Computed values

| compound | symmetry | theory | result |
|---|---|---|---|
| K3VS4 | Pnma | r2SCAN+rVV10 | c_v at 298 K 0.614 J g⁻¹ K⁻¹ |
| VSeS | R-3m | r2SCAN+rVV10 | work function difference ΔΦ between the two faces of the monolayer 0.36 eV; net magnetic moment of the monolayer 1.05 μB per formula unit; layer height h from lowest to highest nucleus 2.96 Å; layer strain upon isolation from the bulk 0.0 %; d_interlayer (bulk) 6.03 Å; closest atomic contact between neighboring layers 3.46 Å |